According to PBEsol+DMFT at 600 K, paramagnetic, tetragonal Ba8Sc2Cr4Hf5V2As2O20 [No. 123] (double counting: following, bands: pbesol, kelvin: 600) has a paramagnet's gap by DMFT of 0.0 eV, a mass enhancement by DMFT of 2.20, an electronic heat capacity coefficient γ by DMFT, per formula unit of 130.3 mJ/(mol K²), a paramagnet's largest lasting local moment along one axis by DMFT of 1.19 μB and a largest instantaneous local moment along one axis by DMFT of 2.34 μB.
At the PBEsol+DMFT at 600 K with a fixed double counting, paramagnetic level, Nb4CrSi3 [I4/mcm] shows a paramagnet's gap by DMFT of 0.0 eV, a mass enhancement by DMFT of 1.33, an electronic heat capacity coefficient γ by DMFT, per formula unit of 17.4 mJ/(mol K²), a largest instantaneous local moment along one axis by DMFT of 2.19 μB and a paramagnet's largest lasting local moment along one axis by DMFT of 0.73 μB.
At the PBEsol+DMFT at 600 K with a fixed double counting, paramagnetic level, rhombohedral magnesium nickel palladium boride (Mg3NiPd12B2) [No. 160] (double counting: fixed, bands: pbesol, kelvin: 600) shows a paramagnet's gap by DMFT of 0.0 eV, a mass enhancement by DMFT of 1.40, an electronic heat capacity coefficient γ by DMFT, per formula unit of 24.2 mJ/(mol K²), a paramagnet's largest lasting local moment along one axis by DMFT of 0.50 μB and a largest instantaneous local moment along one axis by DMFT of 1.05 μB.
According to r²SCAN+DMFT at 600 K with a fixed double counting, paramagnetic, hexagonal iron aluminum silicide (FeAl6Si2) [No. 189] has a paramagnet's gap by DMFT of 0.0 eV, a mass enhancement by DMFT of 1.18, an electronic heat capacity coefficient γ by DMFT, per formula unit of 7.4 mJ/(mol K²), a largest instantaneous local moment along one axis by DMFT of 1.59 μB and a paramagnet's largest lasting local moment along one axis by DMFT of 0.24 μB.